First-principles data

ZnZrNb2O8 [P2] | HSE06 | lattice thermal conductivity along the most conductive direction at 300 K from the Boltzmann transport equation with HSE06 4.48 W/(m·K)
Zr₂MoO₆ [P-1], temperature: 300 | HSE06 (remark: without scattering by spins) | lattice thermal conductivity along the most conductive direction at 300 K from the Boltzmann transport equation with HSE06 21.82 W/(m·K) | mean phonon thermal conductivity κph at 300 K for isotopically pure material (Boltzmann transport, HSE06) 16.93 W/(m·K) | HSE06 lattice thermal conductivity in the a direction at 300 K from the phonon BTE 21.82 W/(m·K) | lattice thermal conductivity κb at 300 K from HSE06 BTE calculations 12.48 W/(m·K) | κL,c (300 K, BTE, HSE06) 16.29 W/(m·K)
Zn₂InSbO₆ [R3] | HSE06 | lattice thermal conductivity along the most conductive direction at 300 K from the Boltzmann transport equation with HSE06 5.08 W/(m·K)
yttrium carbodiimide [C2/m] | HSE06 | lattice thermal conductivity along the most conductive direction at 300 K from the Boltzmann transport equation with HSE06 12.45 W/(m·K)